| Crystal | Space group | System | Theory | Remark | Result |
|---|---|---|---|---|---|
| Lu2ZrO5 | Cmcm | electrons | HSE06 + spin-orbit coupling | - | 600 K Seebeck coefficient when doped to 1e+18 carriers per cubic centimeter -492 uV/K; 600 K Seebeck coefficient when doped to 1e+19 carriers per cubic centimeter -297 uV/K; 600 K Seebeck coefficient when doped to 1e+20 carriers per cubic centimeter -125 uV/K; 600 K Seebeck coefficient when doped to 1e+21 carriers per cubic centimeter -63 uV/K |
| tetragonal La2PdZnSb2O2 | #115 | - | HSE06 hybrid DFT | doubtful: it includes the strain energy of another functional's geometry | E_form -1.96 eV atom⁻¹ |